First-principles data

Within DFT (r2SCAN), Y5IrAu2 (Pbam) is found to have a unit cell volume of 404.6 Å³ and a number of atoms in the cell of 16.